First-principles data

formula & space group & method & calculated bandgap energy [eV] \\
\hline
GeNH6F & R3m, #160 & DD-PBE0 & 8.7 \\
NaIn3F6 & Fm-3m, #225 & HSE & 4.1 \\
HgPd2Se3 & P-3m1 & r²SCAN & 0.0 \\
PtS2Cl6 & P-1, #2 & r2SCAN+D3(BJ) & 2.0 \\